La1 Mg3 Rh4 (space group P4/mmm) was studied in r2SCAN meta-GGA, where its volume of the conventional unit cell (Z = 1) equals 133.4 Å³.

Within r2SCAN meta-GGA, Cu1 Ga1 Se4 Zn2 (space group Fmm2) is found to have a volume of the unit cell of 713.2 Å³ and a number of atoms in the cell of 32.

Within MACE-MPA-0 (machine-learned potential), chalcopyrite AgInSe2 is found to have a unit cell volume of 466.4 Å³ and a number of formula units Z of 4.

Within r2SCAN+rVV10, F6 Ra1 Zr1 (space group R-3) is found to have a unit cell volume (hexagonal axes) of 366.0 Å³ and a number of atoms in the cell of 24.

Mg1 Sc2 Zr1 (space group P4mm) was studied in r2SCAN-L, where its unit cell volume (Z = 1) equals 93.62 Å³.

defect chalcopyrite ZnGa2S4 was studied in BEEF-vdW, where its cell volume equals 306.6 Å³ and its number of formula units Z equals 2.

Cu1 Ti4 (space group I4/m) was studied in HSE06 hybrid DFT, where its unit cell volume equals 160.8 Å³, its number of atoms in the cell equals 10 and its volume per atom equals 16.08 Å³.

Ag1 In1 (space group P-1) was studied in PET-OMAD-S (machine-learned potential), where its unit cell volume (Z = 2) equals 81.33 Å³.